Ag₃₁AuS₈O₃₂Te₈ (R3) was studied in HSEsol, where its unit cell volume (hexagonal axes) equals 3929 Å³ and its number of atoms in the cell equals 240.

Within r²SCAN, PdPt5Ag2 (Immm) is found to have a cell volume of 249.3 Å³ and a number of atoms in the cell of 16.

BiCuSeO (P4/nmm) was studied in PET-MAD-S 1.6 (machine-learned potential), where its unit cell volume (Z = 2) equals 139.1 Å³.

GaScN₂ (Pmmn) was studied in PET-MAD-S 1.6 (machine-learned potential), where its volume of the conventional unit cell equals 83.04 Å³, its number of formula units Z equals 2 and its volume per atom equals 10.38 Å³.

Al₃PAs₂ (P3m1) was studied in r²SCAN, where its volume of the conventional unit cell (6 atoms) equals 132.5 Å³.

SnS (R3) was studied in r²SCAN, where its unit cell volume (hexagonal axes, 24 atoms) equals 675.4 Å³ and its volume per atom equals 28.14 Å³.

Pd₆NiCo₂ (Fmmm) was studied in r²SCAN, where its volume of the unit cell (Z = 4) equals 495.4 Å³ and its volume per atom equals 13.76 Å³.

Within OFR2, Zr₂Si (P-62m) is found to have a unit cell volume of 175.5 Å³ and a number of formula units Z of 3.